Computed values

## TaNiCo2Cu2 [Imm2]
TM results
remark: another spin order may be lower
total spin moment: 1.67 μB per formula unit

## Hf2VS2Se4 [P3m1, #156]
PBEsol+SOC results
remark: another spin order may be lower
total magnetic moment: 1.08 μB/formula unit

## double perovskite Sr2CrSbO6 [C2/m, #12]
PBEsol results
remark: other calculations of this phase find no net moment
net magnetic moment: 3.0 μB per formula unit

## Pa3UN6 [R3]
PBE results
net moment: 2.98 μB per formula unit

## IrCuB [Fddd, #70]
r2SCAN results
total magnetic moment: 0.00 μB per formula unit

## NiVSe3 [Ama2, #40]
r2SCAN+rVV10 results
total spin moment: 0.00 μB per formula unit

## CaNiPt [Imma]
r2SCAN results
total spin moment: 0.00 μB/formula unit

## LiSnAsTe [Pca21, #29]
PBEsol results
net moment: 0.00 μB per formula unit

## VNbO4 [Pbcn, #60]
HSE06 results
magnetic moment: 2.00 μB per formula unit

## HfBeBi [P4/nmm, #129]
r2SCAN+rVV10 results
remark: the magnetic order is undecided
total magnetic moment: 0.3 μB per formula unit

## Na2Nd2TbTe2Se3 [R3m, #160]
r2SCAN results
remark: 4f moments left out
total magnetic moment per formula unit: 0.00 μB

## CuPt-ordered InGaP2
HSE06 results
magnetic moment per formula unit: 0.00 μB

## K3CoF6 [P-1]
r2SCAN+U results
net magnetic moment: 0.00 μB per formula unit

## rutile vanadium(IV) oxide
PBEsol+SOC results
net moment per formula unit: 1.00 μB

## PrMn2Ge2 [I4/mmm, #139]
r2SCAN results
remark: 4f moments left out
net magnetic moment: 0.00 μB per formula unit

## strontium metaniobate [C2/c, #15]
r2SCAN+rVV10 results
net magnetic moment: 0.00 μB/formula unit

## HfZrCo2Ni2In2 [P-4m2, #115]
LDA results
remark: another spin order may be lower
total magnetic moment: 1.00 μB/formula unit

## cubic CsMgPO4·6H2O
r2SCAN results
total magnetic moment per formula unit: 0.00 μB

## AgCdBr4 [P2/m, #10]
r2SCAN+rVV10 results
total spin moment per formula unit: 0.00 μB

## Pb2MnO2Cl2 [I4/mmm]
LDA+U results
remark: another spin order may be lower
net magnetic moment: 4.90 μB/formula unit

## Heusler Mn2VAl
r2SCAN results
total magnetic moment: 4.19 μB/formula unit

## Ca2MgI6 [P-31m, #162]
r2SCAN results
total spin moment per formula unit: 0.00 μB

## ScGa2N3 [Cmc21, #36]
HSE06 results
total spin moment: 0.00 μB/formula unit

## PbHg(BO3)2 [R-3, #148]
r2SCAN+rVV10 results
magnetic moment: 0.00 μB/formula unit

## LaNiPt4 [P6/mmm, #191]
r2SCAN results
magnetic moment per formula unit: 0.49 μB

## Sb4Te3S3 [Cm, #8]
r2SCAN+rVV10 results
total magnetic moment: 0.00 μB per formula unit

## Cd3(BO3)As [R3c, #161]
r2SCAN results
net moment per formula unit: 0.00 μB

## TiCo4Al3 [I4/mmm]
r2SCAN results
remark: other calculations of this phase find no net moment
magnetic moment: 1.37 μB/formula unit

## WNiCoCu [F-43m, #216]
MGGAC results
remark: doubtful; another spin order may be lower
magnetic moment per formula unit: 1.99 μB

## CrW2CN2 [Imm2]
LDA results
remark: not the ground state
total magnetic moment: 2.32 μB per formula unit

## Zr2Co6B [Fm-3m, #225]
r2SCAN results
net moment per formula unit: 2.85 μB

## VClBr3 [Pmn21, #31]
rev-vdW-DF2 results
remark: another spin order may be lower
total magnetic moment per formula unit: 1.0 μB